First-principles data

| Compound | Space group | Case | Functional | Remark | Result |
|---|---|---|---|---|---|
| Lu₂Ta₂O₇ | Fd-3m | - | HSE06 + SOC | - | S_undoped(300 K) 41 μV/K; S_undoped(600 K) 26 μV/K; S_undoped(900 K) 36 μV/K |
| TiZnGa | P-6m2 | - | MS2 | - | cell volume per atom 15 A^3/atom |
| RhPtCu₆ | P4/mmm | - | r²SCAN | metallic, and in good metals electrons carry most of the heat | κel at 300 K from the Wiedemann–Franz relation 99 W/mK; B/G 3.64; longitudinal sound velocity vL 4.75 km s⁻¹; vt 2.13 km s⁻¹; Debye-averaged speed of sound 2.40 km s⁻¹; θ_Debye 310 K; minimum phonon thermal conductivity 0.94 W/mK |
| In2GeSe | I-42d | - | HSE | - | total magnetic moment per atom 0.0 μB per atom |
| GaAl₂P₃ | C222₁ | (110) surface plane, 10.4 Å thick | LDA | - | surface ionization potential 5.7 eV |
| Mg₂PtZn₃ | R-3m | (10-11) surface plane, terminated by half a layer of Mg, with PtZn₂ beneath | r²SCAN | - | vacuum work function 3.9 eV |
| C10H14BrN3O2 | Cc | - | r²SCAN + SOC | - | valence-band spin-splitting energy 0.00 meV; spin splitting of the conduction band 0.00 meV |
| Mg₂FeTaO₆ | R3 | evaluated at temperature T = 300 K | r²SCAN+U | - | κL along a in a single 100 nm grain 4.4 W/mK; κL along b in a single 100 nm grain 4.4 W/mK; lattice thermal conductivity along the c axis within a single 100 nm grain 4.2 W/mK |
| amorphous Si60La21Ca19 oxynitride with 34% N | - | - | r²SCAN+rVV10 | a learned potential made the glass | dens. 3.744 g/cm³; modulus of elasticity in tension 91.407 GPa; ⟨CN_cation⟩ 5.016; mean bond length 2.104 Å; formation energy per atom -2.565 eV per atom |
| MnPt6Sb | P4/mmm | 121Sb Mössbauer spectrum | r²SCAN | - | Sb Mössbauer shift δ (w.r.t. InSb) 0.22 mm/s; nuclear quadrupole coupling constant of antimony -1.01 mm/s; EFG tensor eigenvalue Vzz for Sb 2.30 ×10²¹ V/m²; ηQ(Sb) 0.00 |
| Ba2SrBi2 | P-3m1 | - | PET-OMat-S+D3(BJ) (machine-learned potential) | - | bulk modulus B 25 GPa |
| PuGe | Pnma | - | r²SCAN-L | - | calculated band gap Eg 0.0 eV |
| UAuGa | P6₃/mmc | - | r²SCAN | - | Fermi-level DOS including spin-orbit effects 0.46 per eV per atom |
| Im-3m Fe(110) on Pnma LaLuO3(100) | - | - | r²SCAN+rVV10 | this method failed a lab check: work of separation | W_sep 1.79 J m⁻² |
| Zn₄SeS₃ | P-43m | evaluated at temperature T = 300 K | r²SCAN | - | lattice component of thermal conductivity (κl) 21 W/mK; isotope-pure lattice thermal conductivity (LTC) 22 W/mK; polycrystalline lattice thermal conductivity (100 nm grain size) 7.1 W/mK; lattice thermal diffusivity (D_lat) 11 mm²/s; volumetric heat capacity at constant volume 1.86 MJ/(m³ K); anharmonic phonon line width in % of frequency (heat-capacity-weighted average) 1.5 |
| Ba2AlNbO6 | Fm-3m | Al on Nb's site | HSE | - | (1-/2-) level relative to the valence band maximum 0.97 eV; (1-/2-) level's depth below the conduction band minimum 3.51 eV |
| BaAg₂GeSeS₃ | Cm | - | r²SCAN+rVV10 | - | cell volume per atom 24 A^3/atom |
| NdCrB₄ | Pbam | - | r²SCAN | - | Nd 5d partial density of states at the Fermi level per eV per Nd atom 0.11; Cr 3d partial density of states at the Fermi level per eV per Cr atom 0.14; B 2p partial density of states at the Fermi level per eV per B atom 0.017 |
| Os4Ni5 | I4/mmm | - | HSE | - | cell volume per atom 12 A^3/atom |
| LaNiPdGa | P-6m2 | - | r²SCAN | - | bare plasma frequency ωpl 4.79 eV; rms electron group velocity at EF 5.33 ×10⁵ m/s; ρ0 × λ 12.2 ×10⁻¹⁶ Ω m²; plasma frequency along the direction where it is lowest 3.78 eV; maximum plasma frequency 5.22 eV; resistivity–mean free path product along the best axis 10.6 ×10⁻¹⁶ Ω m² |
| weberite Na₂NiCrF₇ | - | (010) surface plane, terminated by NiF (out of NaNiF), with 2 F beneath, from the bulk band edges | r²SCAN+U | - | conduction band minimum below the vacuum level 2.1 eV |
| Mg₂Al₆N | Fm-3m | - | rMS-RPBEl | - | near-Fermi-level density of states (DOS, window half-width ≈ 0.2 eV) 0.497 states/eV per atom |
| BaZn₂GeSi | I4mm | - | r²SCAN | - | C_abs/V of a small sphere in water (400–700 nm) 11 μm²/μm³; C_abs/V of a small sphere in water (700–1350 nm) 4.7 μm²/μm³ |
| Pd₄Ni₄Si₃Ge | I4mm | - | PET-OMat-S (machine-learned potential) | - | elastic constant C44 59.41 GPa; ν_VRH 0.350; speed of sound (longitudinal, polycrystalline) 5.418 km s⁻¹; transverse sound velocity vt of the polycrystalline aggregate 2.601 km s⁻¹; elastic Debye temperature θD 369.4 K |